{"compound": "samarium palladium boride (SmPd3B)", "space_group": "Pm-3m", "method": "r2SCAN", "remark": "another spin order may be lower", "total spin moment [μB/formula unit]": 5.64}
{"compound": "Fe3PtAl2 intermetallic", "space_group": "P-3m1", "method": "PBE", "total spin moment [μB/formula unit]": 6.27}
{"compound": "CrVAs2Cl2", "space_group": "P-6m2", "method": "rev-vdW-DF2", "remark": "doubtful", "total spin moment [μB/formula unit]": 0.00}
{"compound": "ytterbium silver selenide (YbAgSe2)", "space_group": "P212121", "method": "r2SCAN+rVV10", "total spin moment [μB/formula unit]": 0.00}
{"compound": "barium cobalt nitride (BaCo2N2)", "space_group": "I4/mcm", "method": "r2SCAN", "total spin moment [μB/formula unit]": 0.00}
{"compound": "manganese silicide (Mn3Si)", "space_group": "P42/n", "method": "r2SCAN", "total spin moment [μB/formula unit]": 0.00}
{"compound": "tantalum germanide (TaGe)", "space_group": "Pnma", "method": "r2SCAN", "total spin moment [μB/formula unit]": 0.00}
{"compound": "strontium manganese vanadium oxide (Sr3MnVO6)", "space_group": "R-3c", "method": "PBE+U", "remark": "another spin order may be lower", "total spin moment [μB/formula unit]": 4.00}
{"compound": "strontium scandium oxide (SrSc4O6)", "space_group": "C2/m", "method": "r2SCAN", "total spin moment [μB/formula unit]": 0.00}
{"compound": "Ba2InO4", "space_group": "I4/mmm", "method": "r2SCAN+rVV10", "total spin moment [μB/formula unit]": 1.00}
{"compound": "chromium rhenium oxide (Cr2ReO6)", "space_group": "P42/mnm", "method": "r2SCAN", "remark": "the magnetic order is undecided", "total spin moment [μB/formula unit]": 0.00}
{"compound": "silver magnesium fluoride (AgMgF3)", "space_group": "R-3c", "method": "r2SCAN+rVV10", "total spin moment [μB/formula unit]": 0.00}
{"compound": "Mn4P", "space_group": "Pm-3m", "method": "r2SCAN", "remark": "not the ground state", "total spin moment [μB/formula unit]": 14.78}
{"compound": "Fe2Al intermetallic", "space_group": "P-3m1", "method": "WC", "total spin moment [μB/formula unit]": 4.26}
{"compound": "cesium titanium iodide (CsTiI3)", "space_group": "Pm-3m", "method": "PBEsol", "remark": "another spin order may be lower", "total spin moment [μB/formula unit]": 2.0}
{"compound": "TiSF", "space_group": "Pmmn", "method": "rev-vdW-DF2", "total spin moment [μB/formula unit]": 0.00}
{"compound": "AgGe2Br5", "space_group": "C2/m", "method": "r2SCAN+rVV10", "total spin moment [μB/formula unit]": 0.00}
{"compound": "Co3NiMn4 intermetallic", "space_group": "Im-3m", "method": "HSE06", "total spin moment [μB/formula unit]": 20.22}
{"compound": "Fe2ScIn3S8", "space_group": "R-3m", "method": "RPBE", "remark": "another spin order may be lower", "total spin moment [μB/formula unit]": 8.00}
{"compound": "Ge3As2Te3", "space_group": "R3m", "method": "r2SCAN", "total spin moment [μB/formula unit]": 0.00}
{"compound": "B2Se3", "space_group": "R32", "method": "r2SCAN", "total spin moment [μB/formula unit]": 0.00}
{"compound": "hafnium zirconium cobalt arsenide (Hf2ZrCo4As4)", "space_group": "Pm", "method": "r2SCAN", "total spin moment [μB/formula unit]": 0.00}
{"compound": "Mg2Cd2TeS3", "space_group": "Pmc21", "method": "r2SCAN+rVV10", "total spin moment [μB/formula unit]": 0.00}
{"compound": "Mg2Zn2(NH2)3F5", "space_group": "P1", "method": "HSE06", "total spin moment [μB/formula unit]": 0.00}